Simulation summary

Formula, Functional, Remark, Electronic contribution to the dielectric constant, Static relative permittivity
amorphous Zr93Hf7 oxide, r2SCAN+rVV10, a learned potential made the glass, 4.77, 25.9
a-Se61Sb32Ge7, r2SCAN+rVV10, a learned potential made the glass, 9.62, 24.2
"a-Ta2O5-Bi2O3-TiO2-Nb2O5 (26.8 mol% Bi2O3, 21.4 mol% TiO2 and 7.1 mol% Nb2O5, balance Ta2O5)", r2SCAN+rVV10, a learned potential made the glass, 4.73, 27.6
"a-Al2O3-MgO-La2O3 (31.9 mol% MgO and 5 mol% La2O3, balance Al2O3)", r2SCAN+rVV10, a learned potential made the glass, 2.93, 9.65